Simulation summary

| crystal | symmetry | method | result |
|---|---|---|---|
| HfRuGa | P-62m | r2SCAN meta-GGA | density of states at the Fermi level with spin-orbit coupling 0.66 per eV per atom |
| monoclinic Ir$_{3}$PdSi$_{4}$ | Pm | r2SCAN meta-GGA | density of states at the Fermi level with spin-orbit coupling 0.20 per eV per atom |
| Y3Mg3RhPtCu | P-6 | r2SCAN meta-GGA | density of states at the Fermi level with spin-orbit coupling 0.74 per eV per atom; SOC-corrected cohesive energy 4.14 eV per atom |
| Cr2PdPt9 | P4/mmm | r2SCAN meta-GGA | density of states at the Fermi level with spin-orbit coupling 1.24 per eV per atom |
| SnSbSe3 | R3m | r²SCAN+rVV10 | density of states at the Fermi level with spin-orbit coupling 0.57 per eV per atom |
| rhombohedral Sb$_{8}$Se$_{3}$ | R-3m | r²SCAN+rVV10 | density of states at the Fermi level with spin-orbit coupling 0.06 per eV per atom |
| rhombohedral Rh$_{3}$PtZn$_{4}$ | R-3m | r2SCAN meta-GGA | density of states at the Fermi level with spin-orbit coupling 0.38 per eV per atom; SOC-corrected cohesive energy 3.85 eV per atom |
| monoclinic Ba$_{8}$RhPdAu$_{2}$ | P2/m | r2SCAN meta-GGA | density of states at the Fermi level with spin-orbit coupling 0.48 per eV per atom |
| hexagonal CsYb$_{3}$Se$_{4}$ | P6$_{3}$/mmc | r²SCAN+rVV10 | density of states at the Fermi level with spin-orbit coupling 1.40 per eV per atom |
| cubic ScTaRuRh | F-43m | r2SCAN meta-GGA | density of states at the Fermi level with spin-orbit coupling 0.76 per eV per atom; SOC-corrected cohesive energy 6.37 eV per atom |
| ScHfIr2 | I4/mmm | r2SCAN meta-GGA | density of states at the Fermi level with spin-orbit coupling 0.37 per eV per atom; SOC-corrected cohesive energy 6.76 eV per atom |
| tetragonal MnPdAu$_{2}$ | P4/mmm | r2SCAN meta-GGA | density of states at the Fermi level with spin-orbit coupling 0.22 per eV per atom |